Calculated properties

Compound  Symmetry  Theory  Remark  Result
DyO(NO3)  Aem2, orthorhombic  r²SCANh  4f levels left out  calculated minimum direct band gap 4.54 eV; calculated SOC-corrected band gap 4.43 eV
Zr9W4Ni  P63/mmc  r2SCAN  -  average net Bader charge per Zr atom 0.89 e; average net Bader charge per W atom -1.47 e; average net Bader charge per Ni atom -2.19 e
B2 YCu  -  r2SCAN  -  interband imaginary permittivity ε″ at 0.5 eV 42; interband imaginary permittivity ε″ at 0.75 eV 47; interband imaginary permittivity ε″ at 1 eV 36; interband imaginary permittivity ε″ at 1.25 eV 13; interband imaginary permittivity ε″ at 1.5 eV 6.9; interband imaginary permittivity ε″ at 2 eV 5.0
CdSn2O2Br2  C2/m  r²SCAN+rVV10  -  distance between the nearest tin and oxygen atoms 2.16 Å; distance between the nearest cadmium and oxygen atoms 2.27 Å; distance between the nearest cadmium and bromine atoms 2.76 Å
Ba2Ag3AuGa4  P-4m2, tetragonal  r2SCAN  -  atomic volume 23.4 Å^3/atom
BiSc2TaO8  Cmmm  r2SCAN  -  absolute value of eQV_zz/h at the scandium nucleus 12.7 MHz; highest ν_NQR(Sc) 2.73 MHz; tantalum electric field gradient (V_zz) 24.7 ×10²¹ V/m²; η_Q(Ta) 0.56; absolute value of eQV_zz/h at the tantalum nucleus 1892 MHz; highest ν_NQR(Ta) 392 MHz
Ba8ZnN2  C2/m, monoclinic  r²SCAN+rVV10  -  formation enthalpy -0.32 eV per atom
BaYCuTe2Se  Cmcm  r²SCAN+rVV10  -  barium electric field gradient (V_zz) -0.48 ×10²¹ V/m²; η_Q(Ba) 0.97; absolute value of eQV_zz/h at the barium nucleus 2.72 MHz; highest ν_NQR(Ba) 1.56 MHz; yttrium electric field gradient (V_zz) -1.07 ×10²¹ V/m²; η_Q(Y) 0.24